DFT results

## monoclinic AgAuPd8 (P2/m)
r2SCAN+SOC results
unit cell volume (10 atoms): 153.7 Å³

## TiPt5 (Cmmm)
r2SCAN+SOC results
unit cell volume (12 atoms): 181.5 Å³
volume per atom: 15.12 Å³

## CuMoTe2S6 (Pm)
r2SCAN+rVV10 results
unit cell volume: 1466 Å³
number of formula units Z: 6

## cubic BaO6SrTi2 (Fm-3m)
LAK results
unit cell volume (40 atoms): 510.6 Å³

## monoclinic Ca5SnTe6 (C2/m)
r2SCAN+rVV10 results
unit cell volume: 771.1 Å³
number of atoms in the cell: 24

## orthorhombic C2Cr2Fe (Cmcm)
r2SCAN results
unit cell volume: 180.0 Å³
number of formula units Z: 4

## Sr2Ge3O8 (C2/m)
r2SCAN results
unit cell volume: 330.3 Å³
number of formula units Z: 2

## triclinic MgMn4O8 (P-1)
r2SCAN+U results
unit cell volume (Z = 1): 144.2 Å³

## GaAlP2 (R3m)
PET-OMAD-S (machine-learned potential) results
unit cell volume (hexagonal axes, 12 atoms): 245.8 Å³
volume per atom: 20.48 Å³

## hexagonal B3Rh7 (P6_3mc)
r2SCAN results
unit cell volume: 232.0 Å³
number of formula units Z: 2

## rhombohedral As7GaIn6 (R3m)
PET-MAD-S 1.6 (machine-learned potential) results
unit cell volume (hexagonal axes): 1160 Å³
number of formula units Z: 3

## AgPt5 (C2/m)
PET-OMat-S (machine-learned potential) results
unit cell volume (Z = 2): 190.3 Å³

## monoclinic AuBr5Pb2 (P2_1/c)
r2SCAN+rVV10 results
unit cell volume (Z = 2): 488.3 Å³

## Nb2H (C2/m)
PBEsol results
unit cell volume (6 atoms): 74.96 Å³

## rhombohedral C2HfZr (R-3m)
PET-OMAD-S (machine-learned potential) results
unit cell volume (hexagonal axes, 12 atoms): 149.8 Å³

## tetragonal Br6MnNiTl2 (P4/mbm)
r2SCAN+U+rVV10 results
unit cell volume (Z = 2): 547.8 Å³

## orthorhombic AsMnZr (Pnma)
PBE results
unit cell volume (Z = 4): 193.0 Å³

## tetragonal AsHSr2 (P4/mmm)
PET-MAD-S 1.6 (machine-learned potential) results
unit cell volume (Z = 1): 105.0 Å³

## rhombohedral ClO3Rb (R3m)
r2SCAN results
unit cell volume (hexagonal axes): 256.8 Å³
number of atoms in the cell: 15

## tetragonal CaPbSTe (P4/mmm)
MS0 results
unit cell volume (4 atoms): 119.1 Å³
volume per atom: 29.77 Å³

## CaRuSn (P4/nmm)
PBEsol results
unit cell volume (6 atoms): 138.7 Å³

## cubic CCo3Ta3 (Fd-3m)
PBEsol results
unit cell volume: 1396 Å³
number of formula units Z: 16
volume per atom: 12.46 Å³

## monoclinic AlCo8In5Mn2 (P2/m)
SevenNet-0 (machine-learned potential) results
unit cell volume: 223.1 Å³
number of atoms in the cell: 16

## tetragonal Br2Cl2Cs2Pb (I4/mmm)
PET-MAD-S 1.6 (machine-learned potential) results
unit cell volume (Z = 2): 579.7 Å³

## Zn2CdGa2GeO8 (Cm)
SevenNet-0 (machine-learned potential) results
unit cell volume (Z = 2): 327.1 Å³

## triclinic Cd4MgS6Zn (P1)
PET-OMat-S (machine-learned potential) results
unit cell volume: 294.4 Å³
number of formula units Z: 1

## orthorhombic O8Si2SnTi (Immm)
PBE results
unit cell volume: 236.0 Å³
number of atoms in the cell: 24

## CuGaSSe (P3m1)
PET-MAD-S 1.6 (machine-learned potential) results
unit cell volume: 82.55 Å³
number of formula units Z: 1

## trigonal Al6BP8Sc (P3m1)
SevenNet-l3i5 (machine-learned potential) results
unit cell volume: 326.8 Å³
number of formula units Z: 1

## orthorhombic CsErSe3Zn (Cmcm)
HSE06+D3 results
unit cell volume (24 atoms): 673.0 Å³

## Fe2CoPt2Ni (P4mm)
EAM (force field) results
unit cell volume (Z = 1): 73.09 Å³

## monoclinic S2Sb2Te (C2/m)
vdW-DF2 results
unit cell volume (Z = 2): 306.1 Å³